Simulation summary

MACE-MPA-0+D3(BJ) (machine-learned potential) run on Sb2O2BrI (space group P4mm, #99) finished: unit-cell volume (6 atoms) = 129.0 Å³
rev-vdW-DF2 run on BiAs2InSe2Te4 (space group Pm, #6) finished: unit cell volume (20 atoms) = 579.5 Å³, volume per atom = 28.98 Å³
r2SCAN run on Bi4Te3 (space group C2/m) finished: unit cell volume = 504.5 Å³, number of formula units Z = 2
r2SCAN+rVV10 run on WSiC2 (space group P3m1, #156) finished: conventional cell volume (8 atoms) = 91.47 Å³
BEEF-vdW run on NbNO2F6 (space group C2/m, #12) finished: volume of the conventional unit cell (20 atoms) = 303.9 Å³
r2SCAN run on Sb4N6O (space group Pnnm, #58) finished: cell volume = 469.7 Å³, number of atoms in the cell = 22, volume per atom = 21.35 Å³
RPBE run on Li3As (space group P6_3/mmc, #194) finished: volume of the conventional unit cell (8 atoms) = 135.7 Å³, volume per atom = 16.97 Å³
r2SCAN+rVV10 run on C4H12CuN2O6 (space group C2/c, #15) finished: cell volume (Z = 4) = 789.0 Å³, volume per atom = 7.890 Å³